When Ga2AlVO6 (No. 15) (at a temperature of 300 K) is calculated with r²SCAN+U, the lattice contribution to the thermal conductivity parallel to a is 20 W/(m K), the lattice thermal conductivity along the b axis is 22 W/(m K) and the lattice part of the thermal conductivity along c is 28 W/(m K).

We ran r²SCAN on lanthanum beryllate (No. 15) (at a temperature of 300 K) and found that its lattice contribution to the thermal conductivity parallel to a is 3.0 W/(m K), its lattice thermal conductivity along the b axis is 2.4 W/(m K) and its lattice part of the thermal conductivity along c is 2.8 W/(m K). Experiment gives it a thermal conductivity of 0.047 W/(cm K), or 4.7 W/(m K) (monoclinic, single crystal) and a thermal conductivity of 5 W/(m K) (laser rod material).

When Na2BaAl4Si4O16 (No. 45) (at a temperature of 600 K) is calculated with r²SCAN, the lattice contribution to the thermal conductivity parallel to a is 1.8 W/(m K), the lattice thermal conductivity along the b axis is 2.0 W/(m K) and the lattice part of the thermal conductivity along c is 2.2 W/(m K).

We ran r²SCAN+rVV10 on PdSe6Br2 (No. 2) (at a temperature of 600 K) and found that its lattice heat conductivity is 0.68 W/(m K), its lattice thermal conductivity without isotope scattering is 0.68 W/(m K), its lattice thermal conductivity at a grain size of 100 nm is 0.61 W/(m K), its thermal diffusivity due to phonons is 0.45 mm²/s, its volumetric specific heat at constant volume is 1.53 MJ/(m³ K) and its heat-capacity-weighted relative anharmonic linewidth (% of phonon frequency) is 5.1.

We ran r²SCAN on ZrOSe (No. 198) (at a temperature of 600 K) and found that its lattice heat conductivity is 4.0 W/(m K), its lattice thermal conductivity without isotope scattering is 4.1 W/(m K), its lattice thermal conductivity at a grain size of 100 nm is 3.0 W/(m K), its thermal diffusivity due to phonons is 1.7 mm²/s, its volumetric specific heat at constant volume is 2.39 MJ/(m³ K) and its heat-capacity-weighted relative anharmonic linewidth (% of phonon frequency) is 1.6.

When monoclinic lanthanum scandium borate (No. 15) (at a temperature of 600 K) is calculated with r²SCAN, the lattice contribution to the thermal conductivity parallel to a is 1.9 W/(m K), the lattice thermal conductivity along the b axis is 2.3 W/(m K) and the lattice part of the thermal conductivity along c is 1.6 W/(m K).

We ran r²SCAN+U on CoIrAsO6 (No. 163) (at a temperature of 300 K) and found that its lattice heat conductivity is 10 W/(m K), its lattice thermal conductivity without isotope scattering is 10 W/(m K), its lattice thermal conductivity at a grain size of 100 nm is 5.9 W/(m K), its thermal diffusivity due to phonons is 3.5 mm²/s, its volumetric specific heat at constant volume is 2.91 MJ/(m³ K) and its heat-capacity-weighted relative anharmonic linewidth (% of phonon frequency) is 1.4.

We ran r²SCAN on scheelite-type lutetium orthovanadate (at a temperature of 300 K) and found that its lattice contribution to the thermal conductivity parallel to a is 6.7 W/(m K), its lattice thermal conductivity along the b axis is 6.7 W/(m K) and its lattice part of the thermal conductivity along c is 5.4 W/(m K). In the lab, LuVO4 (I41/amd) shows a thermal conductivity of 8 W/(m K) (single crystal, along c, undoped, approximate literature average). In the lab, LuVO4 (zircon type, I41/amd) shows a thermal conductivity of 9.77 W/(m K) (along c).

When Zn2GeSiAs4 (I-4) (at 300 K) is calculated with r²SCAN, the lattice heat conductivity is 19 W/(m K), the lattice thermal conductivity without isotope scattering is 20 W/(m K), the lattice thermal conductivity at a grain size of 100 nm is 7.3 W/(m K), the thermal diffusivity due to phonons is 11 mm²/s, the volumetric specific heat at constant volume is 1.73 MJ/(m³ K) and the heat-capacity-weighted relative anharmonic linewidth (% of phonon frequency) is 0.54.

We ran r²SCAN+U on kutnohorite CaMn(CO3)2 (at a temperature of 300 K) and found that its lattice heat conductivity is 4.7 W/(m K), its lattice thermal conductivity without isotope scattering is 4.7 W/(m K), its lattice thermal conductivity at a grain size of 100 nm is 3.7 W/(m K), its thermal diffusivity due to phonons is 2.0 mm²/s, its volumetric specific heat at constant volume is 2.34 MJ/(m³ K) and its heat-capacity-weighted relative anharmonic linewidth (% of phonon frequency) is 2.5.

We ran r²SCAN+U on Bi2ZnMnO6 (No. 146) (at a temperature of 300 K) and found that its lattice contribution to the thermal conductivity parallel to a is 2.8 W/(m K), its lattice thermal conductivity along the b axis is 2.8 W/(m K) and its lattice part of the thermal conductivity along c is 3.0 W/(m K).

When ordered AlSb0.5P0.5 (No. 115) (at a temperature of 300 K) is calculated with r²SCAN+rVV10, the lattice contribution to the thermal conductivity parallel to a is 49 W/(m K), the lattice thermal conductivity along the b axis is 49 W/(m K) and the lattice part of the thermal conductivity along c is 33 W/(m K).

When TmBi2O4Cl (P4/mmm) (at 600 K) is calculated with r²SCAN, the lattice contribution to the thermal conductivity parallel to a is 4.3 W/(m K), the lattice thermal conductivity along the b axis is 4.3 W/(m K) and the lattice part of the thermal conductivity along c is 0.66 W/(m K).

When Sr4MgSi2N6 (No. 70) (at a temperature of 600 K) is calculated with r²SCAN, the lattice contribution to the thermal conductivity parallel to a is 3.6 W/(m K), the lattice thermal conductivity along the b axis is 1.5 W/(m K) and the lattice part of the thermal conductivity along c is 1.7 W/(m K).

When HgBeSe2 (I-42d) (at 300 K) is calculated with r²SCAN, the lattice contribution to the thermal conductivity parallel to a is 1.5 W/(m K), the lattice thermal conductivity along the b axis is 1.5 W/(m K) and the lattice part of the thermal conductivity along c is 1.4 W/(m K).

We ran r²SCAN+rVV10 on LaZnSbS (No. 166) (at a temperature of 300 K) and found that its lattice heat conductivity is 2.5 W/(m K), its lattice thermal conductivity without isotope scattering is 2.5 W/(m K), its lattice thermal conductivity at a grain size of 100 nm is 1.8 W/(m K), its thermal diffusivity due to phonons is 1.7 mm²/s, its volumetric specific heat at constant volume is 1.49 MJ/(m³ K) and its heat-capacity-weighted relative anharmonic linewidth (% of phonon frequency) is 2.3.

We ran r²SCAN+rVV10 on SrCa2Bi2 (No. 164) (at a temperature of 300 K) and found that its lattice heat conductivity is 2.6 W/(m K), its lattice thermal conductivity without isotope scattering is 2.6 W/(m K), its lattice thermal conductivity at a grain size of 100 nm is 1.6 W/(m K), its thermal diffusivity due to phonons is 2.4 mm²/s, its volumetric specific heat at constant volume is 1.07 MJ/(m³ K) and its heat-capacity-weighted relative anharmonic linewidth (% of phonon frequency) is 1.7.

We ran r²SCAN+rVV10 on germanium arsenide (No. 160) (at a temperature of 300 K) and found that its lattice heat conductivity is 30 W/(m K), its lattice thermal conductivity without isotope scattering is 32 W/(m K), its lattice thermal conductivity at a grain size of 100 nm is 12 W/(m K), its thermal diffusivity due to phonons is 19 mm²/s, its volumetric specific heat at constant volume is 1.60 MJ/(m³ K) and its heat-capacity-weighted relative anharmonic linewidth (% of phonon frequency) is 0.59.

We ran r²SCAN on LiBeAs (No. 129) (at a temperature of 300 K) and found that its lattice contribution to the thermal conductivity parallel to a is 10 W/(m K), its lattice thermal conductivity along the b axis is 10 W/(m K) and its lattice part of the thermal conductivity along c is 4.6 W/(m K).

We ran r²SCAN on Lu5Y3O12 (I212121) (at 300 K) and found that its lattice contribution to the thermal conductivity parallel to a is 11 W/(m K), its lattice thermal conductivity along the b axis is 11 W/(m K) and its lattice part of the thermal conductivity along c is 11 W/(m K).

When ordered Ga0.5Al0.5N (No. 26) (at a temperature of 600 K) is calculated with r²SCAN, the lattice contribution to the thermal conductivity parallel to a is 62 W/(m K), the lattice thermal conductivity along the b axis is 48 W/(m K) and the lattice part of the thermal conductivity along c is 48 W/(m K).

When TiTa3O6 (R-3) (at 600 K) is calculated with r²SCAN+U, the lattice heat conductivity is 5.0 W/(m K), the lattice thermal conductivity without isotope scattering is 5.0 W/(m K), the lattice thermal conductivity at a grain size of 100 nm is 3.1 W/(m K), the thermal diffusivity due to phonons is 1.7 mm²/s, the volumetric specific heat at constant volume is 2.96 MJ/(m³ K) and the heat-capacity-weighted relative anharmonic linewidth (% of phonon frequency) is 2.5.

When ZrOTe (No. 129) (at a temperature of 300 K) is calculated with r²SCAN+rVV10, the lattice heat conductivity is 9.7 W/(m K), the lattice thermal conductivity without isotope scattering is 9.9 W/(m K), the lattice thermal conductivity at a grain size of 100 nm is 5.7 W/(m K), the thermal diffusivity due to phonons is 5.4 mm²/s, the volumetric specific heat at constant volume is 1.80 MJ/(m³ K) and the heat-capacity-weighted relative anharmonic linewidth (% of phonon frequency) is 1.7.

We ran r²SCAN+rVV10 on Li2BeSiTe4 (No. 82) (at a temperature of 300 K) and found that its lattice contribution to the thermal conductivity parallel to a is 5.5 W/(m K), its lattice thermal conductivity along the b axis is 5.5 W/(m K) and its lattice part of the thermal conductivity along c is 7.0 W/(m K).